DFT results

Compound; Space group; Functional; Remark; Total magnetic moment [μB/formula unit]
Cl8Fe2Tl3; No. 2; r²SCAN+U+rVV10; -; 9.00
CrLi3O4; No. 19; r²SCAN+U; -; 1.00
AlBaF6Li; No. 216; r²SCAN0; -; 0.00
Hg8Mg7O16Sr; No. 12; B3LYP; -; 0.00
Sr2ScZrO6; C2/m; r²SCAN; -; 1.0
Ba3O7Ti2; No. 42; r²SCAN; -; 0.00
Dy3InN; No. 221; r²SCAN; 4f moments left out; 0.00
AlTe; No. 12; r²SCAN+rVV10; -; 0.00